First-principles data

According to SevenNet-0 (machine-learned potential), Ni5Cu3 (space group Cmmm) has a unit cell volume (16 atoms) of 178.4 Å³.
According to DFT (PBEsol), ZrGa2-type TiAl2 has a unit cell volume (12 atoms) of 187.2 Å³.
According to r2SCAN meta-GGA, Sc2LaNi (space group P4mm) has a conventional cell volume of 94.03 Å³ and a number of formula units Z of 1.
According to r2SCAN meta-GGA, ZnGeSe (space group P3m1) has a unit cell volume of 58.72 Å³ and a number of formula units Z of 1.
At the r2SCAN meta-GGA level, Mo2MnFe5B2 (space group P4/mbm) shows a volume of the unit cell (Z = 2) of 216.4 Å³.
At the r2SCAN+rVV10 level, InAs7Se12 (space group Pc) shows a unit-cell volume of 1005 Å³ and a number of atoms in the cell of 40.
At the r2SCAN+rVV10 level, Fr2Li3Br5 (space group C2/m) shows a volume of the unit cell (20 atoms) of 627.6 Å³.
At the DFT (PBEsol) level, Ta3Nb4Co6 (space group R-3m) shows a conventional cell volume (hexagonal axes) of 538.6 Å³ and a number of formula units Z of 3.